Calculated properties

Compound, Space group, Functional, First-shell H bond distance (max.) [angstrom]
C16H22N2O4S, P1, rVV10, 1.100